First-principles data

ScPt7Ge2 [No. 139]
functional: r²SCAN
ρλ along the worst axis: 29.9 ×10⁻¹⁶ Ω m²

YMgFe [No. 12]
functional: r²SCAN
ρλ along the worst axis: 29.1 ×10⁻¹⁶ Ω m²
transport spin polarization Pt: 27 %

NiRhPt [Cm]
functional: r²SCAN
ρλ along the worst axis: 9.18 ×10⁻¹⁶ Ω m²
transport spin polarization Pt: -2 %

LaIrAs2 [Cmcm]
functional: r²SCAN
ρλ along the worst axis: 48.7 ×10⁻¹⁶ Ω m²